Simulation summary

Within r2SCAN meta-GGA, CsTa16C8P4O2Se6 [P-6m2] is found to have a unit cell volume (37 atoms) of 669.3 Å³.
Within PET-MAD-S 1.6 (machine-learned potential), AlBMg3S6 [#31] is found to have a unit cell volume (22 atoms) of 429.7 Å³.
CaMg6La [P-6m2] was studied in MACE-MPA-0 (machine-learned potential), where its unit cell volume (Z = 1) equals 216.6 Å³.
Within HSE06 hybrid DFT, AgCu3Pd2 [#139] is found to have a unit cell volume (Z = 4) of 333.2 Å³.